First-principles data

| Formula | Space group | Functional | Result |
|---|---|---|---|
| orthorhombic Cu4Li5P6 | No. 71 | r²SCAN | interband ε2 (3 eV) 8.4; interband ε2 (5 eV) 9.9 |
| monoclinic Zn2Ag3Pd4 | No. 12 | r²SCAN | interband ε2 (3 eV) 9.1; interband ε2 (5 eV) 4.8 |
| orthorhombic AgBa | No. 63 | r²SCAN | interband ε2 (0.5 eV) 26; interband ε2 (0.75 eV) 26; interband ε2 (1 eV) 26; interband ε2 (1.25 eV) 22; interband ε2 (1.5 eV) 13; interband ε2 (2 eV) 8.0 |
| Y3Mg3AgGa2 | P-62m | r²SCAN | interband ε2 (3 eV) 9.1; interband ε2 (5 eV) 6.7 |
| orthorhombic Sn4Au4Sc3 | No. 71 | r²SCAN | interband ε2 (3 eV) 18; interband ε2 (5 eV) 6.7 |
| cubic TiInBa2O6 | No. 225 | r²SCAN | interband ε2 (0.5 eV) 5.2; interband ε2 (0.75 eV) 1.8; interband ε2 (1 eV) 1.3; interband ε2 (1.25 eV) 0.51; interband ε2 (1.5 eV) 0.59; interband ε2 (2 eV) 0.27 |
| PtAu8Zn2 | C2/m | r²SCAN | interband ε2 (0.5 eV) 67; interband ε2 (0.75 eV) 35; interband ε2 (1 eV) 22; interband ε2 (1.25 eV) 13; interband ε2 (1.5 eV) 9.4; interband ε2 (2 eV) 9.3 |
| orthorhombic Ni4Ca3As4 | No. 71 | r²SCAN | interband ε2 (0.5 eV) 38; interband ε2 (0.75 eV) 22; interband ε2 (1 eV) 16; interband ε2 (1.25 eV) 18; interband ε2 (1.5 eV) 14; interband ε2 (2 eV) 11 |
| Ca2Pd4GaSb3 | P-4m2 | r²SCAN | interband ε2 (0.5 eV) 61; interband ε2 (0.75 eV) 33; interband ε2 (1 eV) 24; interband ε2 (1.25 eV) 19; interband ε2 (1.5 eV) 17; interband ε2 (2 eV) 8.7 |
| Pd2Pt3Zn2 | C2/m | r²SCAN | interband ε2 (0.5 eV) 91; interband ε2 (0.75 eV) 78; interband ε2 (1 eV) 61; interband ε2 (1.25 eV) 43; interband ε2 (1.5 eV) 32; interband ε2 (2 eV) 19 |
| Ac2IrTe | R-3m | r²SCAN+rVV10 | interband ε2 (3 eV) 13; interband ε2 (5 eV) 7.5 |
| monoclinic Ga2Pd2Mg | No. 15 | r²SCAN | interband ε2 (3 eV) 10; interband ε2 (5 eV) 6.6 |